DFT results

Within r²SCAN+U, Ni₄B₂S₆O₂₅ (P-3, no. 147) is found to have a shear modulus of 49.5 GPa, a Young's modulus of 120 GPa, a Poisson ratio of 0.21, a density of 3.45 g/cm³, a hydrostatic bulk modulus of 68.4 GPa and a universal anisotropy index of 0.16.

Within r2SCAN meta-GGA, Sr₄TiN₄ (P-1, no. 2) is found to have a shear modulus of 34.8 GPa, a Young's modulus of 91.0 GPa, a Poisson ratio of 0.31, a density of 4.56 g/cm³, a hydrostatic bulk modulus of 78.2 GPa and a universal anisotropy index of 1.3.

Within r2SCAN meta-GGA, Ti₃Pd₂Al₃ (Immm, no. 71) is found to have a shear modulus of 59.4 GPa, a Young's modulus of 155 GPa, a Poisson ratio of 0.30, a density of 5.83 g/cm³, a hydrostatic bulk modulus of 131 GPa and a universal anisotropy index of 1.8.

Within r²SCAN+rVV10, C₁₈H₄₈GeSi₄ (R3, no. 146) is found to have a shear modulus of 5.4 GPa, a Young's modulus of 13.8 GPa, a Poisson ratio of 0.28, a density of 1.19 g/cm³, a hydrostatic bulk modulus of 10.2 GPa and a universal anisotropy index of 0.96.

LaRhPdAl₂ (P4/nmm, no. 129) was studied in r2SCAN meta-GGA, where its shear modulus equals 36.3 GPa, its Young's modulus equals 98.2 GPa, its Poisson ratio equals 0.35, its density equals 6.94 g/cm³, its hydrostatic bulk modulus equals 111 GPa and its universal anisotropy index equals 0.02.

Within r2SCAN meta-GGA, Ti₂Nb₃Mo₄ (P-3m1, no. 164) is found to have a shear modulus of 44.4 GPa, a Young's modulus of 124 GPa, a Poisson ratio of 0.39, a density of 8.51 g/cm³, a hydrostatic bulk modulus of 192 GPa and a universal anisotropy index of 2.3.

Ni₂CrSnO₆ (R3, no. 146) was studied in r²SCAN+U, where its shear modulus equals 91.1 GPa, its Young's modulus equals 238 GPa, its Poisson ratio equals 0.31, its density equals 6.23 g/cm³, its hydrostatic bulk modulus equals 206 GPa and its universal anisotropy index equals 0.05.

FePt₅Ga₂ (Cmmm, no. 65) was studied in r2SCAN meta-GGA, where its shear modulus equals 79 GPa and its Young's modulus equals 211 GPa.

Within r²SCAN+rVV10, beta-GeSe₂ is found to have a shear modulus of 9.7 GPa, a Young's modulus of 23.7 GPa, a Poisson ratio of 0.22, a density of 4.34 g/cm³, a hydrostatic bulk modulus of 12.6 GPa and a universal anisotropy index of 2.3. In the lab, GeSe2 (P21/c) shows a density of 4.39 g/cm³ (layered, α-GeS2 type). In the lab, GeSe2 (amorphous) shows a shear modulus of 10 GPa and a Young's modulus of 27.5 GPa.

Within r2SCAN meta-GGA, NaCuO2 (C2/m) is found to have a shear modulus of 37.4 GPa, a Young's modulus of 96.1 GPa, a Poisson ratio of 0.28, a density of 4.32 g/cm³, a hydrostatic bulk modulus of 55.5 GPa and a universal anisotropy index of 5.1.

Within r²SCAN+rVV10, TcMn₃Po₄ (Pban, no. 50) is found to have a shear modulus of 13 GPa and a Young's modulus of 32 GPa.

MgV₅O₁₂ (P1, no. 1) was studied in r²SCAN+U, where its shear modulus equals 66.9 GPa, its Young's modulus equals 171 GPa, its Poisson ratio equals 0.28, its density equals 4.11 g/cm³, its hydrostatic bulk modulus equals 124 GPa and its universal anisotropy index equals 0.29.